First-principles data

r2SCAN+rVV10 predicts that Ho10Tl3Bi3 [P-62m] has a G of 44 GPa and a Young's modulus of elasticity of 109 GPa.

r²SCAN gives Ga₂RuTi₂ [No. 127] a G of 99.3 GPa, a Young's modulus of elasticity of 247 GPa, a Poisson's ratio of 0.24, a density of 7.42 g/cc, a modulus of hydrostatic compression of 159 GPa and an elastic anisotropy index Aᵁ of 0.52.

r²SCAN predicts that Ta4FePt [P4/mcc] has a G of 78.0 GPa, a Young's modulus of elasticity of 210 GPa, a Poisson's ratio of 0.35, a density of 16.2 g/cc, a modulus of hydrostatic compression of 228 GPa and an elastic anisotropy index Aᵁ of 0.46.

r2SCAN+U predicts that Cu₂O₄Zn [No. 88] has a G of 57 GPa.

r2SCAN+rVV10 predicts that Cs₃I₉Zr₂ [No. 194] has a G of 6.9 GPa, a Young's modulus of elasticity of 17.8 GPa, a Poisson's ratio of 0.29, a density of 4.84 g/cc, a modulus of hydrostatic compression of 14.1 GPa and an elastic anisotropy index Aᵁ of 0.56.

r2SCAN+rVV10 gives Hg2Cd3SeS4 [I-4m2] a G of 13.7 GPa, a Young's modulus of elasticity of 38.1 GPa, a Poisson's ratio of 0.39, a density of 6.06 g/cc, a modulus of hydrostatic compression of 59.2 GPa and an elastic anisotropy index Aᵁ of 1.3.

r2SCAN+rVV10 predicts that C₈H₁₂Cl₂CuN₆ [No. 14] has a G of 7.4 GPa, a Young's modulus of elasticity of 19.3 GPa, a Poisson's ratio of 0.30, a density of 1.77 g/cc, a modulus of hydrostatic compression of 13.6 GPa and an elastic anisotropy index Aᵁ of 1.8.

r²SCAN predicts that GaMg₃Sr [No. 11] has a G of 24 GPa and a Young's modulus of elasticity of 58 GPa.

r²SCAN predicts that Ba2HoSbO6 [Fm-3m] has a G of 90.2 GPa, a Young's modulus of elasticity of 225 GPa, a Poisson's ratio of 0.25, a density of 7.33 g/cc, a modulus of hydrostatic compression of 148 GPa and an elastic anisotropy index Aᵁ of 0.11.

r²SCAN gives ScAu4In [C2/m] a G of 32.1 GPa, a Young's modulus of elasticity of 88.2 GPa, a Poisson's ratio of 0.37, a density of 14 g/cc, a modulus of hydrostatic compression of 112 GPa and an elastic anisotropy index Aᵁ of 2.0.

r²SCAN predicts that Sr3Fe2O5 [Immm] has a G of 61 GPa and a Young's modulus of elasticity of 154 GPa.

r²SCAN gives AuCaInMg [No. 36] a G of 26.9 GPa, a Young's modulus of elasticity of 69.7 GPa, a Poisson's ratio of 0.30, a density of 6.67 g/cc, a modulus of hydrostatic compression of 56.7 GPa and an elastic anisotropy index Aᵁ of 0.61.

r²SCAN predicts that Ga₃Ti₂V [No. 71] has a G of 64.9 GPa, a Young's modulus of elasticity of 165 GPa, a Poisson's ratio of 0.27, a density of 6.28 g/cc, a modulus of hydrostatic compression of 120 GPa and an elastic anisotropy index Aᵁ of 1.8.

r²SCAN predicts that GdIn [Pmmm] has a G of 26.7 GPa, a Young's modulus of elasticity of 69.5 GPa, a Poisson's ratio of 0.30, a density of 8.40 g/cc, a modulus of hydrostatic compression of 57.7 GPa and an elastic anisotropy index Aᵁ of 3.2.

r²SCAN predicts that AlCoHfIr [No. 216] has a G of 93.9 GPa, a Young's modulus of elasticity of 243 GPa, a Poisson's ratio of 0.30, a density of 12.8 g/cc, a modulus of hydrostatic compression of 198 GPa and an elastic anisotropy index Aᵁ of 0.31.

r2SCAN+U predicts that BiNiCrO5 [P-1] has a G of 38.7 GPa, a Young's modulus of elasticity of 97.9 GPa, a Poisson's ratio of 0.27, a density of 6.37 g/cc, a modulus of hydrostatic compression of 67.1 GPa and an elastic anisotropy index Aᵁ of 1.2.

r²SCAN gives MoNZr [No. 129] a G of 145 GPa, a Young's modulus of elasticity of 366 GPa, a Poisson's ratio of 0.26, a density of 8.27 g/cc, a modulus of hydrostatic compression of 257 GPa and an elastic anisotropy index Aᵁ of 0.17.

r²SCAN predicts that Ag₃RhY₄ [No. 123] has a G of 28.9 GPa, a Young's modulus of elasticity of 77.5 GPa, a Poisson's ratio of 0.34, a density of 7.12 g/cc, a modulus of hydrostatic compression of 80.6 GPa and an elastic anisotropy index Aᵁ of 0.03.

r2SCAN+rVV10 gives In₁₅MnP₈Sb₈ [No. 5] a G of 23 GPa and a Young's modulus of elasticity of 61 GPa.

r²SCAN gives AgAu₂InSr [No. 119] a G of 17.6 GPa, a Young's modulus of elasticity of 48.7 GPa, a Poisson's ratio of 0.38, a density of 9.87 g/cc, a modulus of hydrostatic compression of 68.3 GPa and an elastic anisotropy index Aᵁ of 0.59.

r²SCAN gives AlIn₂Zr [No. 139] a G of 65.1 GPa, a Young's modulus of elasticity of 158 GPa, a Poisson's ratio of 0.22, a density of 7.00 g/cc, a modulus of hydrostatic compression of 92.5 GPa and an elastic anisotropy index Aᵁ of 0.43.

r²SCAN predicts that PdSi₂Y₃Zn₃ [No. 189] has a G of 49.2 GPa, a Young's modulus of elasticity of 125 GPa, a Poisson's ratio of 0.27, a density of 6.02 g/cc, a modulus of hydrostatic compression of 88.6 GPa and an elastic anisotropy index Aᵁ of 1.7.

r²SCAN predicts that La2YPd9 [P4/mmm] has a G of 50.0 GPa, a Young's modulus of elasticity of 132 GPa, a Poisson's ratio of 0.32, a density of 10.1 g/cc, a modulus of hydrostatic compression of 124 GPa and an elastic anisotropy index Aᵁ of 0.08.

r²SCAN predicts that Cu₆InO₈ [No. 225] has a G of 41.3 GPa, a Young's modulus of elasticity of 114 GPa, a Poisson's ratio of 0.37, a density of 5.42 g/cc, a modulus of hydrostatic compression of 150 GPa and an elastic anisotropy index Aᵁ of 0.02.